RuAsSe [Pc, monoclinic] by r2SCAN+rVV10 → unit-cell volume 210.6 Å³, number of atoms in the cell 12
CaAg2In [P6_3/mmc, hexagonal] by r2SCAN → unit-cell volume 181.5 Å³, number of atoms in the cell 8, volume per atom 22.69 Å³
HfPt2Zn [P4/mmm, tetragonal] by r2SCAN → unit-cell volume 64.39 Å³, number of atoms in the cell 4
TlAuSe2 [P4/mbm, tetragonal] by r2SCAN → unit-cell volume 222.2 Å³, number of atoms in the cell 8, volume per atom 27.77 Å³